Calculated properties

When Sr₅Ga₅Sn [P6̄m2] is calculated with r2SCAN meta-GGA (remark: metallic, and in good metals electrons carry most of the heat), the bulk over shear modulus is 1.67, the longitudinal sound speed is 3.79 km/s, the transverse sound speed is 2.18 km/s, the mean sound speed is 2.43 km/s, the Debye temperature is 239 K and the minimum lattice thermal conductivity is 0.50 W/(m K).

We ran r2SCAN+U on LiZn₂Mn₃O₈ [C2/m] and found that its magnetisation is 0.83 T.

We ran DD-RSH-CAM on a V(F) center in CaZnF₄ [I4₁/a] and found that its transition level above valence band (+1/-1) is 9.15 eV and its transition level below conduction band (+1/-1) is 2.72 eV.

When electrons in the conduction band of BiN₂F₃ [P2₁/m] is calculated with r2SCAN + spin-orbit coupling, the highest power factor over relaxation time (300 K) is 21 ×10¹⁰ W/(m K² s), the highest power factor over relaxation time (600 K) is 33 ×10¹⁰ W/(m K² s) and the highest power factor over relaxation time (900 K) is 39 ×10¹⁰ W/(m K² s).

When ScCr2VO6 [R3] (at 300 K) is calculated with r2SCAN+U, the lattice thermal conductivity is 19 W/(m K), the isotopically pure lattice thermal conductivity is 19 W/(m K), the lattice thermal conductivity in 100 nm grains is 11 W/(m K), the lattice thermal diffusivity is 6.5 mm²/s, the isochoric heat capacity is 2.97 MJ/(m³ K) and the heat capacity weighted anharmonic linewidth percent of frequency is 0.96.

We ran DD-RSH-CAM, as a correction to r2SCAN+rVV10 on the (110) surface of Be2TeSe [I-42d] and found that its surface ionisation energy by DD-RSH-CAM is 6.09 eV and its surface electron affinity by DD-RSH-CAM is 2.97 eV.

When RbGe₃TaO₉ [P6̄c2] is calculated with r2SCAN meta-GGA, the electronic permittivity is 3.02, the ionic permittivity is 5.99, the refractive index is 1.74, the birefringence is 0.074, the reflectance below the gap is 0.073 and the electronic polarisability is 21.2 Å³ per formula unit.

We ran r2SCAN meta-GGA on WNi4Pt [F-43m] and found that its bulk modulus is 276 GPa.

When Rb₃LiTl₄Br₈ [C2/m] is calculated with r2SCAN+rVV10, the volume is 35.9 Å³ per atom.

When ScBiS₃ [R3c] is calculated with r2SCAN meta-GGA, the hole mass (harmonic mean over directions) is 0.987 m_e.

When Pt₃B [Imm2] is calculated with r2SCAN meta-GGA, the absorption of a small sphere in water (400 to 700 nm) is 20 μm²/μm³ and the absorption of a small sphere in water (700 to 1350 nm) is 4.1 μm²/μm³.

We ran r2SCAN meta-GGA on Fe₂CoSi [Immm] and found that its log moment slope with log volume is 0.72 and its hydrostatic bulk modulus is 196 GPa.

When Fm-3m ZrC(100) on Pm-3m PrHg(100) is calculated with r2SCAN+rVV10, the work of separation is 2.18 J/m², the shortest distance across is 2.60 Å and the contact potential is 0.92 eV.

We ran r2SCAN meta-GGA on FrK₄F₅ [C2/m] and found that its field gradient Vzz (Fr) is 15.8 ×10²¹ V/m² and its field gradient's asymmetry (Fr) is 0.78.

When Hf₄Rh₂In₅ [P2/m] is calculated with r2SCAN meta-GGA, the resistivity times mean free path along worst axis is 50.7 ×10⁻¹⁶ Ω m².

We ran r2SCAN with HSE06 band edges on a F(Se) center in Cu₂HgGeSeS₃ [Cm] (remark: further charges may be stable) and found that its transition level above valence band (+1/-1) is 0.87 eV and its transition level below conduction band (+1/-1) is 0.07 eV.

We ran r2SCAN meta-GGA on LaIrIn₅ [P4/mmm] and found that its rms displacement along one axis at 298 K (La) is 0.075 Å, its rms displacement along one axis at 298 K (Ir) is 0.078 Å and its rms displacement along one axis at 298 K (In) is 0.099 Å.

When ilmenite-type zinc metastannate is calculated with DFT (PBEsol), the volume is 11.5 Å³ per atom.

When Na₂AgBi₃ZrS₈ [C2/m] is calculated with mBEEF, the hole mass (harmonic mean over directions) is 0.358 m_e.

We ran r2SCAN meta-GGA on SrNbO₃ [Cmcm] and found that its density is 5.58 g/cm³, its energy above competing phases is 89 meV/atom, its cohesive energy is 6.36 eV/atom and its states at Fermi level is 0.21 per eV per atom.

We ran r2SCAN meta-GGA on La₆Y₅Sc [Immm] and found that its cohesive energy is 3.96 eV/atom and its density is 5.31 g/cm³.

We ran SevenNet-0 (machine-learned potential) on CaNbNO₂ [I4cm] and found that its highest zone-centre vibration of the computed cell is 892.9 cm⁻¹.

We ran r2SCAN+rVV10 on calcium carbonate (213̄4)/silicon carbide (110) [F4̄3m] and found that its work of separation is 1.11 J/m², its shortest distance across is 1.75 Å and its interface dipole is -1.19 eV.

When La3NiAlS7 [P63] is calculated with r2SCAN meta-GGA, the isochoric specific heat at 298 K is 0.375 J/(g K).

When TiAl₃₁Bi₁₆Sb₁₆ [C2] is calculated with HSEsol (remark: the magnetic order is undecided), the largest atomic moment is 0.94 μB and the magnetisation is 0.01 T.

When BaLu₂O₄ [Pnma] (600 K) is calculated with r2SCAN meta-GGA, the median speed (heat carriers along the worst direction) is 2.1 km/s and the median lifetime (heat carriers along the worst direction) is 11 ps.

We ran HSE06 hybrid DFT on an Oᵢ center in tetragonal strontium titanate (remark: further charges may be stable; By its imaginary polar vibration the perfect crystal would distort at 0 K, and these numbers are for the undistorted form) and found that its transition level above valence band (0/-2) is 2.25 eV and its transition level below conduction band (0/-2) is 1.14 eV.

We ran r2SCAN meta-GGA on wadeite-type Rb₂SnSi₃O₉ and found that its bulk modulus is 80 GPa.

When P6/mmm NbB2(10-11) on Pm-3m Ca3SnO(110) is calculated with r2SCAN+rVV10, the shortest distance across is 2.59 Å and the interface dipole is 2.08 eV.

When Y₆TeSe₅ [C2/m] is calculated with r2SCAN+rVV10, the formation energy is -1.95 eV per atom.

When Pb₂Mn₂CrO₉ [P1̄] is calculated with r2SCAN+U, the electrons per atom (filled shells, Pb 6s) is 1.8, the band centre from the valence band top (filled shells, Pb 6s) is -5.50 eV, the electrons per atom (filled shells, Pb 6p) is 0.8, the band centre from the valence band top (filled shells, Pb 6p) is -3.70 eV, the electrons per atom (filled shells, Mn 3d) is 4.8 and the band centre from the valence band top (filled shells, Mn 3d) is -4.13 eV.

We ran r2SCAN+U on Pb₂MnReO₆ [I4mm] and found that its field gradient Vzz (Re) is 4.54 ×10²¹ V/m², its field gradient's asymmetry (Re) is 0.00, its quadrupole coupling size (Re) is 213 MHz and its highest NQR line (Re) is 63.9 MHz.